Calculated properties

SeSnSr₃ [Pm3̄m] by PET-OMat-S (machine-learned potential) -> bulk modulus 26 GPa
FeSc₂Sn₂Tl₄ [I4/mmm] by r2SCAN (remark: doubtful) -> volume 24.4 Å³ per atom
BaAu3In [Cmcm] by r2SCAN -> unscreened plasma energy of free electrons 3.86 eV, least unscreened plasma energy over polarisations 3.31 eV, plasmonic quality −ε1/ε2 at 633 nm 0.67, sunlight absorbed by an opaque piece 33 %, daylight through a 10 nm film 33 %, width of hyperbolic range 0.00 eV
Zn7S3Te4 [Imm2], +1.5% shear strain between [001] and [100] by Stillinger-Weber (force field) -> energy relative to the unstrained cell 0.632 meV/atom, shear stress 0.547 GPa
Dy₂Tl [Pmmn] by r2SCAN (remark: 4f levels left out) -> states at Fermi level with spin-orbit coupling 0.49 per eV per atom
Ba₂MgSr [P4mm], (110) face, 6.0 Å film by PBEsol -> computed band gap 0.00 eV
AuBaSeTe₂Y [Cmcm] by r2SCAN+rVV10 -> distance to the next valence band 0.14 eV
Mo3N4 [P-3m1] by r2SCAN -> energy of formation -0.25 eV per atom
MnSn₂Zr₆ [P6̄2m], at 8 GPa by r2SCAN -> volume 20.2 Å³ per atom
ClHSZr [R3m], -1.2% uniaxial strain along [1-100] by r2SCAN+D3(BJ) -> computed smallest direct gap 2.503 eV
Ce2CoTiS5 [Cmc21] by r2SCAN -> energy above hull 26 meV/atom, cohesive energy 5.41 eV/atom, density 5.04 g/cm³
N₅NbNiTi₂ [Cm] by HSE06 -> computed least direct gap 1.93 eV, density 5.41 g/cm³
Cr₂GaV₆ [C2/m] by r2SCAN -> net moment 0.00 μB per atom
Ge₃PbSi₃Sn [Pm], +1.6% biaxial strain in the (001) plane by r2SCAN -> lowest optical phonon at the zone centre (negative if imaginary) 44.86 cm⁻¹
C19H16N2O4 [P1] by r2SCAN+rVV10 -> electrons per atom (filled shells, C 2p) 2.7, band centre from the valence band top (filled shells, C 2p) -5.24 eV, electrons per atom (filled shells, H 1s) 0.6, band centre from the valence band top (filled shells, H 1s) -6.44 eV, electrons per atom (filled shells, O 2p) 4.7, band centre from the valence band top (filled shells, O 2p) -4.58 eV
TiCo2Pt [P4/mmm] by r2SCAN -> plasma frequency 3.79 eV, rms Fermi velocity 3.48 ×10⁵ m/s, resistivity times mean free path 14.5 ×10⁻¹⁶ Ω m², lowest plasma frequency 3.75 eV, highest plasma frequency 3.81 eV, resistivity times mean free path along best axis 13.7 ×10⁻¹⁶ Ω m²
samarium ditelluride [P4/nmm], hole-type charge carriers by r2SCAN with spin–orbit coupling (remark: The undoped crystal's own electrons and holes change the coefficient by 10 μV/K or more up to 10²⁰ per cm³ at 300 K, up to 10²¹ at 600 K and up to 10²¹ at 900 K, and the second set's often at heavier doping and lower temperature too. Those values hang on the overlap, and on giving electrons and holes the same relaxation time. r2SCAN can close a real gap) -> highest power factor over relaxation time (300 K) 0.095 ×10¹⁰ W/(m K² s), highest power factor over relaxation time (600 K) 0.15 ×10¹⁰ W/(m K² s), highest power factor over relaxation time (900 K) 0.15 ×10¹⁰ W/(m K² s)
Mo₄NbW₃ [Pmmm] by r2SCAN -> elastic constant (C11) 497 GPa, elastic constant (C12) 167 GPa, elastic constant (C13) 167 GPa, elastic constant (C22) 445 GPa, elastic constant (C23) 223 GPa, elastic constant (C33) 440 GPa
Ba₂LaNbO₆ [Pn3̄] by HSE06 -> computed least direct gap 4.57 eV, computed band gap with spin-orbit coupling 4.57 eV
Sr2ZnBiSb [Cmc21], at 300 K by r2SCAN+rVV10 -> frequency below which heat is carried in 100 nm grains (50%) 34 cm-1, frequency below which heat is carried in 100 nm grains (90%) 107 cm-1
CuTi₄Zn₃ [P4/mmm] by r2SCAN -> mean spins with what they induce (Ti) 0.92 μB
Pnma Ir2Si(010) on Fm-3m HfB12(110) by r2SCAN+rVV10 -> work of separation 4.68 J/m², shortest distance across 2.05 Å, contact potential 0.29 eV
C₉H₆Cu₃O₉ [P2₁/m] by r2SCAN+rVV10 -> volume 9.8 Å³ per atom
Co₂K₆O₇ [P2₁/c], (102̄) face by r2SCAN+U -> surface ionization energy 3.67 eV